Calculated properties

Compound & Space group & Theory & Curie temperature without 4f moments [K] & Mean field temperature without 4f moments [K] & Curie Weiss temperature without 4f moments [K] & Magnon bandwidth [meV] \\
\hline
SmFe2Ge2 & I4/mmm & r²SCAN & 971 & 1540 & 1540 & 628 \\